r²SCAN gives Nb<sub>4</sub>Zn (space group C2/m, No. 12) a reflectance at a wavelength of 450 nm of 56 %, a reflectance at a wavelength of 550 nm of 62 %, a reflectance at a wavelength of 633 nm of 65 % and a reflectance at a wavelength of 650 nm of 65 %.